We ran r2SCAN+rVV10 shifted to the HSE06 gap on NaBaAgSnSe4 [I-4, tetragonal] and found that its static refractive index n(0) is 2.45, its ε∞ is 5.98, its 589 nm refractive index is 2.72, its static electronic birefringence is 0.137, its refractive-index anisotropy at 589 nm is 0.169 and its direct absorption onset at α = 1 μm⁻¹ is 2.30 eV.